{"compound": "rhombohedral Nb2O8Sr3", "space_group": "R-3", "method": "r2SCAN+rVV10", "net spin moment [μ_B/atom]": 0.00}
{"compound": "tetragonal CeIn2Ni9", "space_group": "P4/mbm", "method": "r2SCAN", "net spin moment [μ_B/atom]": 0.00}
{"compound": "monoclinic CoO2", "space_group": "C2/m", "method": "r2SCAN+U", "net spin moment [μ_B/atom]": 0.00}
{"compound": "trigonal S2Se2VZr", "space_group": "P-3m1", "system": "at 1 GPa", "method": "rev-vdW-DF2", "net spin moment [μ_B/atom]": 0.16}
{"compound": "tetragonal C4MoTa4", "space_group": "I4/m", "method": "r2SCAN", "net spin moment [μ_B/atom]": 0.00}
{"compound": "orthorhombic Co2PdZn8", "space_group": "Immm", "method": "r2SCAN", "net spin moment [μ_B/atom]": 0.00}
{"compound": "Sr5Ru3H16", "space_group": "Imm2", "method": "r2SCAN", "net spin moment [μ_B/atom]": 0.00}
{"compound": "monoclinic Br6K2PuRb", "space_group": "P2_1/c", "method": "r2SCAN+rVV10", "net spin moment [μ_B/atom]": 0.50}
{"compound": "rhombohedral ClFIPu", "space_group": "R3m", "method": "r2SCAN+rVV10", "net spin moment [μ_B/atom]": 1.25}
{"compound": "orthorhombic ordered In0.5Ga0.5N", "space_group": "Pna2_1", "method": "r2SCAN+rVV10", "net spin moment [μ_B/atom]": 0.00}
{"compound": "Ti2Ni3Bi3", "space_group": "P21/m", "method": "r2SCAN+rVV10", "net spin moment [μ_B/atom]": 0.00}
{"compound": "cubic Cu5FeO8", "space_group": "F-43m", "method": "r2SCAN+U", "net spin moment [μ_B/atom]": 0.21}
{"compound": "rhombohedral O3Sn2", "space_group": "R-3", "method": "HSE06", "net spin moment [μ_B/atom]": 0.00}
{"compound": "monoclinic MnO48Ti23", "space_group": "Cm", "method": "r2SCAN+U", "remark": "the magnetic order is undecided", "net spin moment [μ_B/atom]": 0.04}
{"compound": "tetragonal CrPd8", "space_group": "I4/mmm", "method": "HSE06", "remark": "not the ground state", "net spin moment [μ_B/atom]": 0.20}
{"compound": "tetragonal ordered Zr0.8Ti0.2Zn", "space_group": "P4/mmm", "method": "r2SCAN", "net spin moment [μ_B/atom]": 0.00}
{"compound": "monoclinic NiO12P4Zn", "space_group": "C2/c", "method": "r2SCAN+U", "net spin moment [μ_B/atom]": 0.00}
{"compound": "cubic Ru2SbSc", "space_group": "Fm-3m", "method": "r2SCAN+rVV10", "net spin moment [μ_B/atom]": 0.00}
{"compound": "orthorhombic MnO8Sr4Ta", "space_group": "Cmmm", "method": "r2SCAN+U", "net spin moment [μ_B/atom]": 0.00}
{"compound": "monoclinic Ag2CdSeSiTe3", "space_group": "Cm", "method": "r2SCAN+rVV10", "net spin moment [μ_B/atom]": 0.00}
{"compound": "tetragonal Nb14TiV", "space_group": "P4/mmm", "method": "r2SCAN", "net spin moment [μ_B/atom]": 0.00}
{"compound": "tetragonal Ce2Pb3Pt4Zn", "space_group": "P-4m2", "method": "PBEsol+SOC", "net spin moment [μ_B/atom]": 0.13}
{"compound": "tetragonal CuGe4P2PdS2Zr4", "space_group": "I4/mmm", "method": "r2SCAN", "net spin moment [μ_B/atom]": 0.00}
{"compound": "tetragonal FeLiO2", "space_group": "I4_1/amd", "system": "90° spin spiral", "method": "HSE06", "net spin moment [μ_B/atom]": 0.00}
{"compound": "orthorhombic Cd2HgS3", "space_group": "Imm2", "method": "r2SCAN", "net spin moment [μ_B/atom]": 0.00}
{"compound": "monoclinic F5Gd3OS", "space_group": "Pm", "method": "r2SCAN", "net spin moment [μ_B/atom]": 0.00}
{"compound": "tetragonal As4Ga2MgSi", "space_group": "I-42m", "method": "HSEsol", "net spin moment [μ_B/atom]": 0.00}
{"compound": "tetragonal C4InKN4", "space_group": "I4_1/a", "method": "r2SCAN", "net spin moment [μ_B/atom]": 0.00}
{"compound": "CePdIn5", "space_group": "P4/mmm", "method": "r2SCAN", "net spin moment [μ_B/atom]": 0.00}
{"compound": "trigonal Fe2Pt", "space_group": "P-3m1", "system": "at 5 GPa", "method": "PBEsol+SOC", "net spin moment [μ_B/atom]": 1.99}
{"compound": "trigonal C2Hf3Si2V", "space_group": "P3m1", "method": "PBEsol", "net spin moment [μ_B/atom]": 0.05}
{"compound": "cubic MnRh2Zn", "space_group": "Fm-3m", "method": "r2SCAN", "net spin moment [μ_B/atom]": 0.00}